{"formula": "Ir19La5P12", "sg": "No. 189", "case": "193Ir Mössbauer resonance", "xc": "r²SCAN", "mean isomer shift against Ir metal [mm/s]": -0.91}
{"formula": "V3Nb8N12", "sg": "No. 166", "case": "double counting: following, bands: r2scan, kelvin: 600", "xc": "r2SCAN+DMFT at 600 K, paramagnetic", "paramagnet's gap by DMFT [eV]": 0.0, "largest instantaneous local moment along one axis by DMFT [μB]": 1.81}